Simulation summary

DFT-r2SCAN gives Ba6IrPt in R-3 a V/N of 49 A^3/atom.
HISS predicts that Mg2GeSiN4 (010) in Pmn21 (11.4 Å slab) has a calculated direct band gap of 3.837 eV.
HSE06+SOC predicts that the Zn0.875Cd0.125S0.375Se0.625/MgS heterojunction grown on ZnSe(001) has a conduction-band edge of the second layer above that of the first layer of 0.710 eV, a valence-band edge of the first layer above that of the second layer of 1.468 eV, a calculated band gap E_g of the first layer of 2.361 eV and a calculated band gap E_g of the second layer of 4.539 eV.
r2SCAN+rVV10 gives BaPdBi in P63/mmc a mean Bader effective charge Q_B of Ba of 1.31 e, a mean Bader effective charge Q_B of Pd of -0.72 e and a mean Bader effective charge Q_B of Bi of -0.59 e.
DFT-r2SCAN gives Mn3CoP2 in Pmc21 an average Bader volume of Mn of 10.2 Å^3, an average Bader volume of Co of 10.7 Å^3 and an average Bader volume of P of 14.7 Å^3.
DFT-HSE06 predicts that Hf vacancy in Er2HfS5 in Pnma (remark: further charges may be stable; 4f levels left out) has a (2+/0) level relative to the valence band maximum of 0.63 eV, a (2+/0) level's depth below the conduction band minimum of 1.45 eV, a (0/2−) level relative to the valence band maximum of 1.19 eV, a (0/2−) level's depth below the conduction band minimum of 0.89 eV, a (2−/4−) level relative to the valence band maximum of 1.44 eV and a (2−/4−) level's depth below the conduction band minimum of 0.64 eV.
r2SCAN+U gives SrMn2(PO4)2 in R-3 an average Bader volume of Sr of 17.3 Å^3, an average Bader volume of Mn of 9.6 Å^3, an average Bader volume of P of 2.8 Å^3 and an average Bader volume of O of 13.8 Å^3.
DFT-r2SCAN gives CuHgTe2 (101) in I-42d a surface energy of 0.3 J/m2.
DFT-HSE06 gives SrLaPd2As2 in P-3m1 a calculated bandgap of 0.0 eV.
r2SCAN+rVV10 with HSE06 band edges predicts that Bi_Sr in SrBiS2F in P4/nmm (remark: further charges may be stable; By its imaginary polar vibration the perfect crystal would distort at 0 K, and these numbers are for the undistorted form) has a (+/0) level relative to the valence band maximum of 1.22 eV and a (+/0) level's depth below the conduction band minimum of 0.00 eV.
r2SCAN with HSE06 band edges gives V_N in Ti3O3N2 in Cmcm (in equilibrium with the host's decomposition products) (remark: further charges may be stable) a formation energy with the Fermi level at midgap of 0.48 eV.
r2SCAN+U gives Li4MnOF5 in C2/m an effective mass of electrons of 1.20 mₑ.
r2SCAN+U+rVV10 shifted to the HSE06 gap predicts that NaFeCl3 in P21/m has a n(0) of 1.76, a high-frequency dielectric constant of 3.08, a RI at 589 nm of 1.79, a Δn(λ → ∞) of 0.060, a Δn at 589 nm of 0.069 and an Abbe number of 33.
r2SCAN+rVV10 gives K2Rh2USe6 in C2/m a V/N of 26 A^3/atom.
PET-OMat-S (machine-learned potential) predicts that FeNiZn4Ag2 in P4/mmm has a C44 of 61.05 GPa, a highest phonon frequency at q = 0 for the cell used in the calculation of 207.4 1/cm, a Voigt-Reuss-Hill Poisson ratio ν_VRH of 0.330, a speed of sound (longitudinal, polycrystalline) of 4.235 km s⁻¹, a speed of sound (shear waves, polycrystal) of 2.132 km s⁻¹ and a Debye temperature from elastic wave velocities of 293.8 K.
DFT-HSE06 predicts that KLaSe2 in R-3m has a calculated minimum vertical gap between the valence and conduction bands of 3.41 eV, a calculated E_g (with SOC) of 2.85 eV and a calculated lowest direct bandgap including spin-orbit interaction of 3.28 eV.
MACE-MPA-0+D3(BJ) (machine-learned potential) predicts that CsPbBr3 (cesium lead bromide) in R-3c (+3% biaxial strain in (0001), no Poisson relaxation) has an E_strained − E_unstrained of 10.76 meV atom⁻¹ and an average in-plane stress (tensile positive) of 1.311 GPa.
DFT-r2SCAN gives Rh12Ir3Cu in P4/mmm a density of states at the Fermi energy including spin-orbit interaction of 1.16 per eV per atom and a cohesion energy calculated with SO coupling of 5.38 eV atom⁻¹.
DFT-r2SCAN predicts that Ho2Rh3Sn5 in Cmc21 has a ħω_p of 3.22 eV, an rms Fermi velocity ⟨v_F²⟩^(1/2) of 4.55 ×10⁵ m/s, an interconnect figure of merit ρλ of 23.0 ×10⁻¹⁶ Ω m², a smallest principal plasma frequency of 1.43 eV, a Drude plasma energy (maximum over directions) of 4.88 eV and a ρ_0λ along the best axis of 10.6 ×10⁻¹⁶ Ω m².
r2SCAN+rVV10 predicts that Rb2TiBr4F2 in I4/mmm has a ΔE_hull of 34 meV atom⁻¹, an atomization energy per atom of 3.89 eV atom⁻¹ and a density of 3.77 g/cm^3.
r2SCAN+rVV10 gives thiourea (CH4N2S) in Pnma an elastic stiffness C44 of 3.8 GPa, an elastic stiffness C55 of 10.2 GPa and an elastic stiffness C66 of 1.3 GPa.
r2SCAN+rVV10 gives AgInP2Se6 in P-31c a compression modulus of 29 GPa.
DFT-r2SCAN gives CoNiAs2 in P-3m1 (remark: metallic, and in good metals electrons carry most of the heat) a K/G of 2.33, a speed of sound (longitudinal) of 5.45 km s⁻¹, a shear sound velocity of 2.85 km s⁻¹, a mean sound velocity v_m of 3.19 km s⁻¹, a Debye temp. of 396 K and a minimum lattice contribution to the thermal conductivity of 1.1 W m-1 K-1.
r2SCAN with HSE06 band edges predicts that Si_As in Ag2VO2(AsO4) in P-1 has a number of unpaired electrons per defect of charge 0 of 1 and a number of unpaired electrons per defect of charge -1 of 0.00.
DFT-r2SCAN predicts that YPt8 in I4/mmm has a width of the hyperbolic region of 0.00 eV and a mean imaginary part of the interband dielectric function from 800 to 2500 nm of 54.
DFT-r2SCAN gives K3NaHf2O6 in C2/m an effective mass of electrons of 0.94 mₑ.
DFT-r2SCAN gives Ti4Pd3Zn2 in P-3m1 an average Bader volume of Ti of 11.0 Å^3, an average Bader volume of Pd of 21.1 Å^3 and an average Bader volume of Zn of 15.9 Å^3.
r2SCAN+rVV10 predicts that the (100) surface of BaSr2SnO in P4/mmm (ending in SrSn over BaSrO) has a WF of 3.3 eV.
DFT-r2SCAN predicts that Si7Ge in I-42m (remark: without LO-TO splitting) has a maximum zone-center phonon frequency (no LO-TO splitting) of 510 1/cm.
DFT (LDA) predicts that CoPt7 in I4/mmm has a net spin moment of 0.4 Bohr magnetons per atom.
DFT-r2SCAN gives Pd4Pt3Cu2 in C2/m a ΔH_f of -0.1 eV atom⁻¹.
r2SCAN+rVV10 with HSE06 band edges gives O_Sb in Ga2AlSb3 in I-4m2 (Wyckoff position 4f (0, 0.5, 0.58)) a (+/0) level relative to the valence band maximum of 0.44 eV, a (+/0) level's depth below the conduction band minimum of 0.74 eV, a (0/−) level relative to the valence band maximum of 0.50 eV, a (0/−) level's depth below the conduction band minimum of 0.68 eV, a (−/2−) level relative to the valence band maximum of 0.88 eV and a (−/2−) level's depth below the conduction band minimum of 0.30 eV.